Computed values

- ordered Ta0.5Nb0.5C (R-3m), (10-11) surface plane, outermost layer a half-occupied layer of Nb, subsurface C: r²SCAN work function 2.85 eV